Simulation summary

Within r²SCAN+rVV10 and r²SCAN, TeSe₅ (space group C2, monoclinic) is found to have a largest longitudinal e of 0.99 C/m², a largest longitudinal d of 80.1 pC/N, a largest shear d of 140 pC/N, a size of hydrostatic d of 12.0 pC/N, a largest longitudinal g of 347 mV m/N and a largest thickness coupling k2 of 23.6 %.
Within r²SCAN+rVV10 and r²SCAN, GeO (space group Pca2₁, orthorhombic) is found to have a largest longitudinal e of 0.40 C/m², a largest longitudinal d of 5.3 pC/N, a largest shear d of 9.2 pC/N, a size of hydrostatic d of 2.9 pC/N, a largest longitudinal g of 52.1 mV m/N and a largest thickness coupling k2 of 2.0 %.
Within r²SCAN and HSE06, Ba₅Os₃O₁₅Cl (space group P6₃cm, hexagonal) is found to have a largest longitudinal e of 0.23 C/m², a largest longitudinal d of 4.2 pC/N, a largest shear d of 9.0 pC/N, a size of hydrostatic d of 0.9 pC/N, a largest longitudinal g of 45.7 mV m/N and a largest thickness coupling k2 of 0.7 %.
hexagonal KLiSO₄ was studied in DFT (r2SCAN), where its largest longitudinal e equals 0.21 C/m², its largest longitudinal d equals 3.8 pC/N, its largest shear d equals 5.7 pC/N, its size of hydrostatic d equals 0.9 pC/N, its largest longitudinal g equals 79.3 mV m/N and its largest thickness coupling k2 equals 1.1 %.